Compound; Symmetry; Method; Result
ordered Cd₀.₅Zn₀.₅MnTe₂; R3m, #160; SevenNet-l3i5 (machine-learned potential); "conventional cell volume (hexagonal axes, 24 atoms) 779.0 Å³; volume per atom 32.46 Å³"
Zr4C2N; Cmmm; DFT-PBEsol; conventional cell volume (Z = 2) 199.2 Å³
RbPbI₂Br; Pmmm, #47; DFT-PBEsol; conventional cell volume (Z = 1) 215.3 Å³
Mn₃Pd₃Pt₂Ni₂ intermetallic; P4mm, #99; DFT-r2SCAN; conventional cell volume (10 atoms) 140.4 Å³
Hf₂ReS₃Te₃; P3m1, #156; DFT (LDA); "conventional cell volume 204.1 Å³; number of atoms in the cell 9"
Ta₁₁Al₄ intermetallic; P2/m, #10; DFT-r2SCAN; "conventional cell volume 519.3 Å³; number of atoms in the cell 30"
Ba₂CuZnAl₂ intermetallic; P6̄m2, #187; PET-OMAD-S (machine-learned potential); "conventional cell volume 167.3 Å³; number of formula units Z 1"
MgZnO2; Cmmm; rigid-ion Morse (force field); "conventional cell volume 198.0 Å³; number of formula units Z 4"
In₃AlNP₃; P3m1, #156; WC; conventional cell volume (8 atoms) 174.7 Å³
fluorite CdF₂; -; RPBE; "conventional cell volume 173.2 Å³; number of formula units Z 4; volume per atom 14.43 Å³"
FeRhF₆ (iron rhodium fluoride); R3̄, #148; PET-OMat-S (machine-learned potential); "conventional cell volume (hexagonal axes) 311.3 Å³; number of atoms in the cell 24"
KYPaS₄ (potassium yttrium protactinium sulfide); Imma, #74; r2SCAN+rVV10; conventional cell volume (28 atoms) 825.4 Å³